DFT results

[r²SCAN+rVV10, against HSE06's band edges] In2Se5 (C2/m), zinc-for-indium substitution (Zn_In): defect donor level below the conduction band edge = 1.46 eV, acceptor level position above Ev = 0.25 eV, trap depth of the deepest defect level, relative to the nearest band edge = 0.25 eV, defect emission peak energy = 1.04 eV, classical energy barrier to non-radiative capture at the defect = 1.16 eV
[a hydrogen-like model (on r²SCAN's band mass)] In2SnO5 (Pnma), interstitial copper atom (Cu_i) (remark: a hydrogen-like estimate): defect donor level below the conduction band edge = 0.01 eV
[r²SCAN+rVV10, against HSE06's band edges] BSBr (Pca21), P on S's site: defect donor level below the conduction band edge = 3.80 eV, depth of the impurity acceptor level above the top of the valence band = 1.86 eV, trap depth of the deepest defect level, relative to the nearest band edge = 1.86 eV
[r²SCAN, against HSE06's band edges] α-Zn2V2O7 (C2/c), Co on V's site: defect donor level below the conduction band edge = 3.16 eV, acceptor level position above Ev = 1.65 eV, trap depth of the deepest defect level, relative to the nearest band edge = 1.65 eV
[r²SCAN, against HSE06's band edges] Hf2TaO2N3 (Cmcm), Al on Hf's site: defect donor level below the conduction band edge = 2.36 eV, Al acceptor transition level relative to the VBM = 0.64 eV, trap depth of the deepest defect level, relative to the nearest band edge = 0.64 eV
[r²SCAN, against HSE06's band edges] Zr3O3N2 (Cmcm), Sc on Zr's site: defect donor level below the conduction band edge = 3.21 eV, trap depth of the deepest defect level, relative to the nearest band edge = 0.87 eV, depth of the impurity acceptor level above the top of the valence band = 0.87 eV
[r²SCAN, against HSE06's band edges] BaSn3O4 (P-62c), interstitial zinc atom (Zn_i): defect donor level below the conduction band edge = 1.46 eV, trap depth of the deepest defect level, relative to the nearest band edge = 1.11 eV
[r²SCAN+rVV10, against HSE06's band edges] GaAlSb2 (P-4m2), interstitial iron atom (Fe_i): defect donor level below the conduction band edge = 0.26 eV, trap depth of the deepest defect level, relative to the nearest band edge = 0.26 eV
[a hydrogen-like model (on r²SCAN+rVV10's band mass)] titanium disulfide (R-3m), interstitial aluminum atom (Al_i) (remark: a hydrogen-like estimate): defect donor level below the conduction band edge = 0.00 eV, trap depth of the deepest defect level, relative to the nearest band edge = 0.04 eV
[r²SCAN, against HSE06's band edges] Be2PoTe (I-42d), interstitial hydrogen atom (H_i): defect donor level below the conduction band edge = 1.83 eV, acceptor level position above Ev = 0.54 eV, trap depth of the deepest defect level, relative to the nearest band edge = 0.54 eV, H⁺ interstitial formation energy at the valence band edge = 1.63 eV
[r²SCAN, against HSE06's band edges] Cu2MgGeO4 (P2/c), interstitial hydrogen atom (H_i): defect donor level below the conduction band edge = 1.53 eV, acceptor level position above Ev = 2.16 eV, trap depth of the deepest defect level, relative to the nearest band edge = 1.01 eV, H⁺ interstitial formation energy at the valence band edge = 0.49 eV
[r²SCAN+rVV10, against HSE06's band edges] Al2CS (Pna21), boron-for-carbon substitution (B_C): defect donor level below the conduction band edge = 2.91 eV, depth of the impurity acceptor level above the top of the valence band = 1.65 eV, trap depth of the deepest defect level, relative to the nearest band edge = 1.65 eV